Formula & Space group & Theory & Remark & Total spin moment [μB/formula unit] \\
\hline
AgF12Ta2 & P-1 & r2SCAN+D4 & the magnetic order is undecided & 1.00 \\
CrMn2O6 & P-1 & r2SCAN+U & - & 0.00 \\